Calculated properties

r²SCAN shifted to the HSE06 gap gives trigonal RbTlPuF6 (P-31c) a photon energy hν at the 1 per micron onset of direct absorption of 3.95 eV, a calculated absorption onset energy minus bandgap of 0.08 eV, a photon energy hν at the 10 per micron onset of direct absorption of 6.14 eV, a direct optical absorption coefficient α at λ = 589 nm of 0.00 per μm and a theoretical maximum power conversion efficiency of a 0.5 μm thick solar cell from direct absorption of 0.0 %.

r²SCAN shifted to the HSE06 gap with spin–orbit coupling gives tetragonal Ra2AtBrF2 (P4mm) a photon energy hν at the 1 per micron onset of direct absorption of 4.10 eV, a calculated absorption onset energy minus bandgap of 0.15 eV, a photon energy hν at the 10 per micron onset of direct absorption of 5.09 eV, a direct optical absorption coefficient α at λ = 589 nm of 0.00 per μm and a theoretical maximum power conversion efficiency of a 0.5 μm thick solar cell from direct absorption of 0.0 %.

r²SCAN shifted to the HSE06 gap predicts that orthorhombic dilithium hydroxide chloride (Li2(OH)Cl) (Pnma) has a photon energy hν at the 1 per micron onset of direct absorption of 6.94 eV, a calculated absorption onset energy minus bandgap of 0.05 eV, a photon energy hν at the 10 per micron onset of direct absorption of 7.79 eV, a direct optical absorption coefficient α at λ = 589 nm of 0.00 per μm and a theoretical maximum power conversion efficiency of a 0.5 μm thick solar cell from direct absorption of 0.0 %.

r²SCAN+rVV10 shifted to the HSE06 gap gives triclinic C11H13FN2O5 (P-1) a photon energy hν at the 1 per micron onset of direct absorption of 4.50 eV, a calculated absorption onset energy minus bandgap of 0.07 eV, a photon energy hν at the 10 per micron onset of direct absorption of 4.74 eV, a direct optical absorption coefficient α at λ = 589 nm of 0.00 per μm and a theoretical maximum power conversion efficiency of a 0.5 μm thick solar cell from direct absorption of 0.0 %.

r²SCAN+rVV10 shifted to the HSE06 gap gives monoclinic ordered CaSe0.75S0.25 (P2/c) a photon energy hν at the 1 per micron onset of direct absorption of 3.92 eV, a calculated absorption onset energy minus bandgap of 0.90 eV, a photon energy hν at the 10 per micron onset of direct absorption of 4.03 eV, a direct optical absorption coefficient α at λ = 589 nm of 0.00 per μm and a theoretical maximum power conversion efficiency of a 0.5 μm thick solar cell from direct absorption of 0.1 %.

r²SCAN+rVV10 shifted to the HSE06 gap predicts that rhombohedral BaPbIn2Br6 (R3) has a photon energy hν at the 1 per micron onset of direct absorption of 2.91 eV, a calculated absorption onset energy minus bandgap of 0.11 eV, a direct optical absorption coefficient α at λ = 589 nm of 0.00 per μm and a theoretical maximum power conversion efficiency of a 0.5 μm thick solar cell from direct absorption of 5.5 %.

r²SCAN+U shifted to the HSE06 gap gives triclinic MgV4O10 (P-1) a photon energy hν at the 1 per micron onset of direct absorption of 3.25 eV, a calculated absorption onset energy minus bandgap of 0.02 eV, a photon energy hν at the 10 per micron onset of direct absorption of 3.38 eV, a direct optical absorption coefficient α at λ = 589 nm of 0.00 per μm and a theoretical maximum power conversion efficiency of a 0.5 μm thick solar cell from direct absorption of 2.5 %.

r²SCAN+rVV10 shifted to the HSE06 gap predicts that triclinic C14H28N2O4 (P-1) has a photon energy hν at the 1 per micron onset of direct absorption of 4.02 eV, a calculated absorption onset energy minus bandgap of 0.01 eV, a photon energy hν at the 10 per micron onset of direct absorption of 4.02 eV, a direct optical absorption coefficient α at λ = 589 nm of 0.00 per μm and a theoretical maximum power conversion efficiency of a 0.5 μm thick solar cell from direct absorption of 0.0 %.

r²SCAN shifted to the HSE06 gap gives trigonal TlGd(SeO4)2 (P-3m1) a photon energy hν at the 1 per micron onset of direct absorption of 6.00 eV, a calculated absorption onset energy minus bandgap of 0.46 eV, a photon energy hν at the 10 per micron onset of direct absorption of 6.19 eV, a direct optical absorption coefficient α at λ = 589 nm of 0.00 per μm and a theoretical maximum power conversion efficiency of a 0.5 μm thick solar cell from direct absorption of 0.0 %.

r²SCAN shifted to the HSE06 gap predicts that rhombohedral MgAl10O16 (R3m) has a photon energy hν at the 1 per micron onset of direct absorption of 6.98 eV, a calculated absorption onset energy minus bandgap of 0.41 eV, a photon energy hν at the 10 per micron onset of direct absorption of 7.99 eV, a direct optical absorption coefficient α at λ = 589 nm of 0.00 per μm and a theoretical maximum power conversion efficiency of a 0.5 μm thick solar cell from direct absorption of 0.0 %.

r²SCAN shifted to the HSE06 gap predicts that InAsO4·H2O (P-1) has a photon energy hν at the 1 per micron onset of direct absorption of 4.99 eV, a calculated absorption onset energy minus bandgap of 0.63 eV, a photon energy hν at the 10 per micron onset of direct absorption of 5.83 eV, a direct optical absorption coefficient α at λ = 589 nm of 0.00 per μm and a theoretical maximum power conversion efficiency of a 0.5 μm thick solar cell from direct absorption of 0.0 %.

r²SCAN+rVV10 shifted to the HSE06 gap predicts that monoclinic WO(P2O7) (C2/m) has a photon energy hν at the 1 per micron onset of direct absorption of 4.10 eV, a calculated absorption onset energy minus bandgap of 0.48 eV, a photon energy hν at the 10 per micron onset of direct absorption of 4.78 eV, a direct optical absorption coefficient α at λ = 589 nm of 0.00 per μm and a theoretical maximum power conversion efficiency of a 0.5 μm thick solar cell from direct absorption of 0.2 %.

r²SCAN shifted to the HSE06 gap predicts that Cs3HoF6 (C2/m) (remark: 4f levels left out) has a photon energy hν at the 1 per micron onset of direct absorption of 8.36 eV, a calculated absorption onset energy minus bandgap of 0.22 eV, a photon energy hν at the 10 per micron onset of direct absorption of 9.47 eV, a direct optical absorption coefficient α at λ = 589 nm of 0.00 per μm and a theoretical maximum power conversion efficiency of a 0.5 μm thick solar cell from direct absorption of 0.0 %.

r²SCAN shifted to the HSE06 gap gives triclinic Zr2ON2 (P1) a photon energy hν at the 1 per micron onset of direct absorption of 3.34 eV, a calculated absorption onset energy minus bandgap of 0.54 eV, a photon energy hν at the 10 per micron onset of direct absorption of 3.91 eV, a direct optical absorption coefficient α at λ = 589 nm of 0.00 per μm and a theoretical maximum power conversion efficiency of a 0.5 μm thick solar cell from direct absorption of 2.7 %.

r²SCAN+rVV10 shifted to the HSE06 gap predicts that monoclinic C8H16N2O4 (P21) has a photon energy hν at the 1 per micron onset of direct absorption of 6.35 eV, a calculated absorption onset energy minus bandgap of 0.15 eV, a photon energy hν at the 10 per micron onset of direct absorption of 6.48 eV, a direct optical absorption coefficient α at λ = 589 nm of 0.00 per μm and a theoretical maximum power conversion efficiency of a 0.5 μm thick solar cell from direct absorption of 0.0 %.

r²SCAN shifted to the HSE06 gap gives triclinic Na2CuInF8 (P-1) a photon energy hν at the 1 per micron onset of direct absorption of 3.15 eV, a calculated absorption onset energy minus bandgap of 0.06 eV, a photon energy hν at the 10 per micron onset of direct absorption of 3.44 eV, a direct optical absorption coefficient α at λ = 589 nm of 0.00 per μm and a theoretical maximum power conversion efficiency of a 0.5 μm thick solar cell from direct absorption of 3.0 %.

r²SCAN+rVV10 shifted to the HSE06 gap predicts that rhombohedral ordered Rb0.8Li0.2I (R-3m) has a photon energy hν at the 1 per micron onset of direct absorption of 4.79 eV, a calculated absorption onset energy minus bandgap of 0.08 eV, a photon energy hν at the 10 per micron onset of direct absorption of 5.62 eV, a direct optical absorption coefficient α at λ = 589 nm of 0.00 per μm and a theoretical maximum power conversion efficiency of a 0.5 μm thick solar cell from direct absorption of 0.0 %.

r²SCAN+rVV10 shifted to the HSE06 gap gives monoclinic K2Mn2C12O12·2H2O (P21/c) a photon energy hν at the 1 per micron onset of direct absorption of 3.29 eV, a calculated absorption onset energy minus bandgap of 0.01 eV, a photon energy hν at the 10 per micron onset of direct absorption of 3.32 eV, a direct optical absorption coefficient α at λ = 589 nm of 0.00 per μm and a theoretical maximum power conversion efficiency of a 0.5 μm thick solar cell from direct absorption of 1.0 %.

r²SCAN+rVV10 shifted to the HSE06 gap gives triclinic C16H14N4O2S (P-1) a photon energy hν at the 1 per micron onset of direct absorption of 3.63 eV, a calculated absorption onset energy minus bandgap of 0.05 eV, a photon energy hν at the 10 per micron onset of direct absorption of 3.71 eV, a direct optical absorption coefficient α at λ = 589 nm of 0.00 per μm and a theoretical maximum power conversion efficiency of a 0.5 μm thick solar cell from direct absorption of 0.8 %.

r²SCAN shifted to the HSE06 gap predicts that monoclinic Na2PmSmS4 (P2/m) (remark: 4f levels left out) has a photon energy hν at the 1 per micron onset of direct absorption of 3.72 eV, a calculated absorption onset energy minus bandgap of 0.63 eV, a photon energy hν at the 10 per micron onset of direct absorption of 3.79 eV, a direct optical absorption coefficient α at λ = 589 nm of 0.00 per μm and a theoretical maximum power conversion efficiency of a 0.5 μm thick solar cell from direct absorption of 0.4 %.

r²SCAN+U shifted to the HSE06 gap predicts that NiPtO3 (R-3) has a photon energy hν at the 1 per micron onset of direct absorption of 3.61 eV, a calculated absorption onset energy minus bandgap of 0.08 eV, a photon energy hν at the 10 per micron onset of direct absorption of 3.80 eV, a direct optical absorption coefficient α at λ = 589 nm of 0.00 per μm and a theoretical maximum power conversion efficiency of a 0.5 μm thick solar cell from direct absorption of 0.8 %.

r²SCAN+rVV10 shifted to the HSE06 gap predicts that triclinic C14H13N5OZn (P-1) has a photon energy hν at the 1 per micron onset of direct absorption of 3.41 eV, a calculated absorption onset energy minus bandgap of 0.01 eV, a photon energy hν at the 10 per micron onset of direct absorption of 3.67 eV, a direct optical absorption coefficient α at λ = 589 nm of 0.00 per μm and a theoretical maximum power conversion efficiency of a 0.5 μm thick solar cell from direct absorption of 1.6 %.

r²SCAN+rVV10 shifted to the HSE06 gap predicts that CaSeO3·6H2O (R3) has a photon energy hν at the 1 per micron onset of direct absorption of 6.75 eV, a calculated absorption onset energy minus bandgap of 0.03 eV, a photon energy hν at the 10 per micron onset of direct absorption of 6.75 eV, a direct optical absorption coefficient α at λ = 589 nm of 0.00 per μm and a theoretical maximum power conversion efficiency of a 0.5 μm thick solar cell from direct absorption of 0.0 %.

r²SCAN shifted to the HSE06 gap predicts that orthorhombic CsTaMoO6 (Imma) has a photon energy hν at the 1 per micron onset of direct absorption of 3.62 eV, a calculated absorption onset energy minus bandgap of 0.16 eV, a photon energy hν at the 10 per micron onset of direct absorption of 3.90 eV, a direct optical absorption coefficient α at λ = 589 nm of 0.00 per μm and a theoretical maximum power conversion efficiency of a 0.5 μm thick solar cell from direct absorption of 0.8 %.

r²SCAN+U shifted to the HSE06 gap gives trigonal RbV(SO4)2 (P-3) a photon energy hν at the 1 per micron onset of direct absorption of 3.48 eV, a calculated absorption onset energy minus bandgap of 0.21 eV, a photon energy hν at the 10 per micron onset of direct absorption of 5.06 eV, a direct optical absorption coefficient α at λ = 589 nm of 0.00 per μm and a theoretical maximum power conversion efficiency of a 0.5 μm thick solar cell from direct absorption of 0.9 %.

r²SCAN+rVV10 shifted to the HSE06 gap predicts that triclinic C15H14O2 (P-1) has a photon energy hν at the 1 per micron onset of direct absorption of 4.01 eV, a calculated absorption onset energy minus bandgap of 0.11 eV, a photon energy hν at the 10 per micron onset of direct absorption of 4.86 eV, a direct optical absorption coefficient α at λ = 589 nm of 0.00 per μm and a theoretical maximum power conversion efficiency of a 0.5 μm thick solar cell from direct absorption of 0.0 %.

r²SCAN+rVV10 shifted to the HSE06 gap gives orthorhombic BaIn2Se2S2 (Cccm) a photon energy hν at the 1 per micron onset of direct absorption of 3.11 eV, a calculated absorption onset energy minus bandgap of 0.09 eV, a photon energy hν at the 10 per micron onset of direct absorption of 3.74 eV, a direct optical absorption coefficient α at λ = 589 nm of 0.00 per μm and a theoretical maximum power conversion efficiency of a 0.5 μm thick solar cell from direct absorption of 3.5 %.

r²SCAN shifted to the HSE06 gap with spin–orbit coupling gives LiH2At (Cmcm) a photon energy hν at the 1 per micron onset of direct absorption of 4.58 eV, a calculated absorption onset energy minus bandgap of 0.18 eV, a photon energy hν at the 10 per micron onset of direct absorption of 4.71 eV, a direct optical absorption coefficient α at λ = 589 nm of 0.00 per μm and a theoretical maximum power conversion efficiency of a 0.5 μm thick solar cell from direct absorption of 0.0 %.

r²SCAN+rVV10 shifted to the HSE06 gap gives tetragonal Sr4PbSe5 (I4/m) a photon energy hν at the 1 per micron onset of direct absorption of 2.76 eV, a calculated absorption onset energy minus bandgap of 0.02 eV, a photon energy hν at the 10 per micron onset of direct absorption of 2.76 eV, a direct optical absorption coefficient α at λ = 589 nm of 0.00 per μm and a theoretical maximum power conversion efficiency of a 0.5 μm thick solar cell from direct absorption of 7.6 %.

r²SCAN shifted to the HSE06 gap gives orthorhombic Na2ReN3 (Cmc21) a photon energy hν at the 1 per micron onset of direct absorption of 2.88 eV, a calculated absorption onset energy minus bandgap of 0.19 eV, a photon energy hν at the 10 per micron onset of direct absorption of 3.72 eV, a direct optical absorption coefficient α at λ = 589 nm of 0.00 per μm and a theoretical maximum power conversion efficiency of a 0.5 μm thick solar cell from direct absorption of 5.6 %.

r²SCAN shifted to the HSE06 gap gives triclinic La2Ti3O9 (P-1) a photon energy hν at the 1 per micron onset of direct absorption of 4.56 eV, a calculated absorption onset energy minus bandgap of 0.32 eV, a photon energy hν at the 10 per micron onset of direct absorption of 5.04 eV, a direct optical absorption coefficient α at λ = 589 nm of 0.00 per μm and a theoretical maximum power conversion efficiency of a 0.5 μm thick solar cell from direct absorption of 0.0 %.

r²SCAN shifted to the HSE06 gap predicts that Cs2NaSbF6 (R-3m) has a photon energy hν at the 1 per micron onset of direct absorption of 5.37 eV, a calculated absorption onset energy minus bandgap of 0.04 eV, a photon energy hν at the 10 per micron onset of direct absorption of 5.41 eV, a direct optical absorption coefficient α at λ = 589 nm of 0.00 per μm and a theoretical maximum power conversion efficiency of a 0.5 μm thick solar cell from direct absorption of 0.0 %.